When GdNi4Au [F-43m, cubic] is calculated with DFT-r2SCAN, the volume of the unit cell is 336.0 Å³ and the number of atoms in the cell is 24.

We ran DFT-r2SCAN on YSc3Sb4 [Cmmm, orthorhombic] and found that its volume of the unit cell is 426.6 Å³ and its number of atoms in the cell is 16.

When YbTc2O8 [P-3m1] is calculated with r2SCAN+rVV10, the volume of the unit cell (11 atoms) is 163.2 Å³.

We ran r2SCAN+U on PtVO4 [C2/m] and found that its volume of the unit cell is 302.4 Å³ and its number of formula units Z is 4.

We ran DFT-HSE06 on Ag3AsS4 [I-42m, tetragonal] and found that its volume of the unit cell is 369.8 Å³ and its number of atoms in the cell is 16.

When Li3CrS4 [P-43m] is calculated with DFT (LDA), the volume of the unit cell (Z = 1) is 185.9 Å³.

When RbAu5 [P6/mmm, hexagonal] is calculated with DFT-r2SCAN, the volume of the unit cell is 131.6 Å³ and the number of atoms in the cell is 6.

We ran r2SCAN+rVV10 on Cs2SiTe2Se [C2/m] and found that its volume of the unit cell is 998.4 Å³ and its number of atoms in the cell is 24.

When Na2MgCdP2 [P3m1, trigonal] is calculated with DFT-r2SCAN, the volume of the unit cell is 120.2 Å³, the number of formula units Z is 1 and the volume per atom is 20.04 Å³.

When Cd4Te3Se [P-43m, cubic] is calculated with vdW-DF-cx, the volume of the unit cell is 261.2 Å³, the number of formula units Z is 1 and the volume per atom is 32.65 Å³.

When Al6C5 [C2/m] is calculated with SevenNet-0 (machine-learned potential), the volume of the unit cell is 245.0 Å³ and the number of atoms in the cell is 22.

We ran PET-MAD-S 1.6 (machine-learned potential) on SnSi4CGe4 [Cm, monoclinic] and found that its volume of the unit cell (20 atoms) is 395.6 Å³ and its volume per atom is 19.78 Å³.

When BaLaSi4 [I-4m2, tetragonal] is calculated with DFT (LDA), the volume of the unit cell is 266.3 Å³ and the number of atoms in the cell is 12.

When BaAg4Sb3 [P4/mmm, tetragonal] is calculated with r2SCAN+rVV10, the volume of the unit cell (8 atoms) is 203.8 Å³.

We ran TM on MnAu5 [P-62m, hexagonal] and found that its volume of the unit cell is 100.1 Å³ and its number of formula units Z is 1.

We ran DFT-r2SCAN on TiNbSi3Sb [Pmmn] and found that its volume of the unit cell (Z = 4) is 388.6 Å³.

We ran EAM (force field) on AuAg [R-3m] and found that its volume of the unit cell (hexagonal axes) is 100.6 Å³ and its number of formula units Z is 3.

When Zr2C [R-3m, rhombohedral] is calculated with DFT-PBEsol, the volume of the unit cell (hexagonal axes) is 151.0 Å³ and the number of formula units Z is 3.

When Zr3Ti6C2N [C2/m, monoclinic] is calculated with DFT-r2SCAN, the volume of the unit cell (24 atoms) is 375.5 Å³ and the volume per atom is 15.64 Å³.

We ran r2SCAN+rVV10 on Li2TlCl3 [Immm, orthorhombic] and found that its volume of the unit cell is 262.9 Å³, its number of formula units Z is 2 and its volume per atom is 21.91 Å³.

We ran DFT-r2SCAN on Mn3Rh2AuHg2 [Pmm2, orthorhombic] and found that its volume of the unit cell (Z = 1) is 136.0 Å³ and its volume per atom is 17.00 Å³.

When Hf2ZrTaSi2 [Fmm2, orthorhombic] is calculated with r2SCAN+SOC, the volume of the unit cell is 430.9 Å³ and the number of formula units Z is 4.

When CoNi3GeSi3 [Pm, monoclinic] is calculated with DFT-r2SCAN, the volume of the unit cell (Z = 1) is 96.98 Å³.

We ran SCAN+rVV10 on Sr3Ga2S6 [I4/mmm, tetragonal] and found that its volume of the unit cell (22 atoms) is 519.9 Å³ and its volume per atom is 23.63 Å³.